According to r2SCAN+rVV10, C₂H₈N₄O₆Zn (P-1) has an energy separation between the two highest valence bands of 0.02 eV.